Computed values

compound & space group & functional & remark & result \\
\hline
MnPRu & Amm2, #38 & r2SCAN & - & cell volume 229.3 Å³; number of formula units Z 6 \\
O$_{3}$Sr$_{2}$Te$_{3}$Zr$_{2}$ & Pmmm, #47 & SevenNet-0 (machine-learned potential) & - & cell volume 251.9 Å³; number of atoms in the cell 10 \\
rock-salt vanadium monohydride & Fm$\bar{3}$m, #225 & SCAN & - & cell volume 60.47 Å³; number of atoms in the cell 8 \\
Hf$_{4}$N$_{3}$P & P6$_{3}$/mmc, #194 & r2SCAN & - & cell volume 208.2 Å³; number of atoms in the cell 16 \\
Heusler CrGeRu$_{2}$ & - & r2SCAN & - & cell volume 212.2 Å³; number of formula units Z 4 \\
Ba$_{6}$KO$_{18}$Ru$_{4}$Ti & P$\bar{3}$m1, #164 & r2SCAN+rVV10 & - & cell volume (30 atoms) 436.2 Å³ \\
La2Pt6InB & R-3m & r2SCAN & - & cell volume (hexagonal axes, Z = 6) 1149 Å³ \\
ordered In$_{0.5}$Al$_{0.5}$Sb & P$\bar{4}$m2, #115 & PET-OMAD-S (machine-learned potential) & - & cell volume 126.9 Å³; number of atoms in the cell 4 \\
B$_{4}$LaLiRh$_{4}$ & F222, #22 & PBE & - & cell volume (40 atoms) 578.8 Å³ \\
CSi$_{3}$Sn$_{4}$ & P3m1, #156 & MS2 & - & cell volume 196.2 Å³; number of atoms in the cell 8; volume per atom 24.52 Å³ \\
BaPdTe & Cmcm & PBEsol & - & cell volume 337.5 Å³; number of atoms in the cell 12 \\
SrV3S6 & C2/m & r2SCAN & - & cell volume 861.6 Å³; number of formula units Z 4 \\
Hf3SSe5 & R3 & r2SCAN+D3(BJ) & - & cell volume (hexagonal axes) 665.5 Å³; number of formula units Z 3 \\
CaClSTl & R3m, #160 & r2SCAN+rVV10 & - & cell volume (hexagonal axes, 12 atoms) 329.5 Å³; volume per atom 27.46 Å³ \\
Ag$_{2}$BaGeS$_{3}$Se & Cm, #8 & SevenNet-l3i5 (machine-learned potential) & - & cell volume (16 atoms) 405.6 Å³; volume per atom 25.35 Å³ \\
L12 Au3Ag & Pm-3m & r2SCAN & - & cell volume 69.80 Å³; number of atoms in the cell 4 \\
CaO$_{4}$Zn$_{3}$ & P1, #1 & vdW-DF & - & cell volume (8 atoms) 113.1 Å³ \\
Al$_{3}$As$_{3}$In$_{2}$P$_{2}$ & Imm2, #44 & MACE-MPA-0 (machine-learned potential) & - & cell volume (20 atoms) 486.7 Å³ \\
V2CGe & P63/mmc & r2SCAN & - & cell volume (8 atoms) 93.86 Å³ \\
Li4PbGeO6 & C2 & r2SCAN & - & cell volume (24 atoms) 233.8 Å³ \\
α-hafnium nitride bromide & - & vdW-DF3-opt2 & - & cell volume 126.1 Å³; number of atoms in the cell 6; volume per atom 21.01 Å³ \\
Sr3As2 & P-3m1 & PET-MAD-S 1.6 (machine-learned potential) & doubtful: it relaxed to a cell whose proportions differ from the given one's by over 8% & cell volume 168.3 Å³; number of formula units Z 1; volume per atom 33.66 Å³ \\
Ni$_{3}$S$_{4}$Sn & P$\bar{4}$3m, #215 & LDA & - & cell volume 126.3 Å³; number of formula units Z 1 \\
Ag$_{2}$LiSb & P6$_{3}$/mmc, #194 & r2SCAN & - & cell volume (8 atoms) 162.5 Å³ \\